Task: estimate the r2SCAN+rVV10 result for Bi2 Pd1 Sn6 (space group P-62m, No. 189).
Answer: real part of the dielectric function at 633 nm -27 and imaginary part of the dielectric constant at a wavelength of 633 nm 35

Task: estimate the r2SCAN result for Cu1 P1 Zn1 (space group R3m, No. 160).
Answer: real part of the dielectric function at 633 nm 16 and imaginary part of the dielectric constant at a wavelength of 633 nm 4.6

Q: What does r2SCAN give for Zr3NiC (space group Cmcm)?
A: The real part of the dielectric function at 633 nm is -4.9 and the imaginary part of the dielectric constant at a wavelength of 633 nm is 20.

Task: estimate the r2SCAN result for B3 Co1 Ta1 (space group Cmcm, No. 63).
Answer: real part of the dielectric function at 633 nm 2.8 and imaginary part of the dielectric constant at a wavelength of 633 nm 28

Q: What does r2SCAN give for Ni1 Sc1 (space group Pnma, No. 62)?
A: The real part of the dielectric function at 633 nm is -5.3 and the imaginary part of the dielectric constant at a wavelength of 633 nm is 20.

Task: estimate the r2SCAN result for Mg2 Ni1 Pd1 (space group Fm-3m, No. 225).
Answer: real part of the dielectric function at 633 nm -8.4 and imaginary part of the dielectric constant at a wavelength of 633 nm 14

Task: estimate the r2SCAN result for Pt2 Sc2 Zn1 (space group P4/mbm, No. 127).
Answer: real part of the dielectric function at 633 nm -3.9 and imaginary part of the dielectric constant at a wavelength of 633 nm 17

Task: estimate the r2SCAN result for In1 La1 Zn3 (space group Cmme, No. 67).
Answer: real part of the dielectric function at 633 nm -2.2 and imaginary part of the dielectric constant at a wavelength of 633 nm 21

Task: estimate the r2SCAN result for Ba4Zn3In (space group I4/mmm).
Answer: real part of the dielectric function at 633 nm -7.1 and imaginary part of the dielectric constant at a wavelength of 633 nm 14

Q: What does r2SCAN give for Cu3 Sc1 (space group R-3m, No. 166)?
A: The real part of the dielectric function at 633 nm is -7.4 and the imaginary part of the dielectric constant at a wavelength of 633 nm is 13.

Q: What does r2SCAN give for CaPtCuGa2 (space group P4/nmm)?
A: The real part of the dielectric function at 633 nm is -13 and the imaginary part of the dielectric constant at a wavelength of 633 nm is 13.

Q: What does r2SCAN give for Bi1 Pd9 Zr2 (space group P4/mmm, No. 123)?
A: The real part of the dielectric function at 633 nm is 13 and the imaginary part of the dielectric constant at a wavelength of 633 nm is 28.

Q: What does r2SCAN give for Hf1 Rh2 Sc1 (space group Fm-3m, No. 225)?
A: The real part of the dielectric function at 633 nm is -2.0 and the imaginary part of the dielectric constant at a wavelength of 633 nm is 9.1.

Q: What does r2SCAN give for Au1 Zn7 (space group Fm-3m, No. 225)?
A: The real part of the dielectric function at 633 nm is -34 and the imaginary part of the dielectric constant at a wavelength of 633 nm is 10.

Q: What does r2SCAN give for Mo2 Pd4 Pt3 (space group P-1, No. 2)?
A: The real part of the dielectric function at 633 nm is -9.0 and the imaginary part of the dielectric constant at a wavelength of 633 nm is 44.

Task: estimate the r2SCAN result for Cu6Ga (space group R-3).
Answer: real part of the dielectric function at 633 nm -14 and imaginary part of the dielectric constant at a wavelength of 633 nm 6.3